Simulation summary

PBEsol+DMFT run on chromium tantalum carbide (Cr2Ta2C3) (No. 12), +1% (010) biaxial strain finished: electronic specific heat coefficient = 9.590 mJ/(mol K²)
PBEsol+DMFT run on Sr4NiAu (P4/mmm) finished: electronic specific heat coefficient = 8.304 mJ/(mol K²)